DFT results

We ran HSE06 on rhombohedral RaSrI4 (No. 166) and found that its calculated band gap E_g is 4.31 eV.
We ran r2SCAN+U on RbPbCuF6 (Imma) and found that its electric field gradient V_zz at Cu is 10.2 ×10²¹ V/m², its Cu quadrupolar asymmetry parameter η_Q is 0.01, its size of the Cu NMR quadrupolar coupling C_Q is 54.1 MHz and its max. NQR freq. (Cu) is 27.0 MHz.
When orthorhombic Ag2SiTe2Se (No. 36) is calculated with r2SCAN+rVV10 and r2SCAN, the elastic modulus c11 is 60.7 GPa, the elastic modulus c12 is 43.2 GPa, the elastic modulus c13 is 37.2 GPa, the elastic modulus c22 is 70.1 GPa, the elastic modulus c23 is 37.7 GPa and the elastic modulus c33 is 77.1 GPa.
When Sn5Ge6C (Pm) is calculated with HSE06, the calculated band gap E_g is 0.00 eV.
When the largely disordered NiTa–a-Al2O3 interface, with 7 O/nm² at the interface is calculated with r2SCAN with HSE06 band edges (remark: a learned potential made the glass; doubtful), the Schottky barrier height for holes is 3.881 eV.
We ran r2SCAN on tetragonal TiRh2Au (No. 123) and found that its electric field gradient V_zz at Ti is -0.86 ×10²¹ V/m², its Ti quadrupolar asymmetry parameter η_Q is 0.00, its size of the Ti NMR quadrupolar coupling C_Q is 5.13 MHz, its max. NQR freq. (Ti) is 1.10 MHz, its electric field gradient V_zz at Rh is -4.45 ×10²¹ V/m² and its Rh quadrupolar asymmetry parameter η_Q is 0.29.
We ran r2SCAN on tetragonal Sc4ZrIr5 (No. 123) and found that its resistivity–mean free path product along the worst axis is 26.0 ×10⁻¹⁶ Ω m².
We ran r2SCAN+D4+SOC on CsAcTe2 (P63/mmc) and found that its mean atomic volume is 45.9 A^3/atom.